DFT results

a learned potential, on slabs that it relaxed and DFT didn't run on ZnNaRbP2O7 (space group No. 14) finished: Wulff-averaged surface energy from slabs optimized by a machine learning interatomic potential without DFT relaxation = 0.617 J/m², fractional contribution of the dominant facet family to the Wulff surface area, using MLFF-relaxed rather than DFT-relaxed slabs = 40 %, flatness of the equilibrium crystal shape from slabs relaxed with a machine-learning potential rather than DFT = 1.23, elongation of the Wulff polyhedron based on surface slabs relaxed by a machine-learned force field instead of DFT = 1.25, sphericity of the equilibrium crystal shape from slabs relaxed with a machine-learning potential rather than DFT = 0.88
a learned potential, on slabs that it relaxed and DFT didn't run on SnO2 (space group No. 61) finished: Wulff-averaged surface energy from slabs optimized by a machine learning interatomic potential without DFT relaxation = 1.62 J/m², fractional contribution of the dominant facet family to the Wulff surface area, using MLFF-relaxed rather than DFT-relaxed slabs = 30 %, flatness of the equilibrium crystal shape from slabs relaxed with a machine-learning potential rather than DFT = 1.02, elongation of the Wulff polyhedron based on surface slabs relaxed by a machine-learned force field instead of DFT = 1.19, sphericity of the equilibrium crystal shape from slabs relaxed with a machine-learning potential rather than DFT = 0.95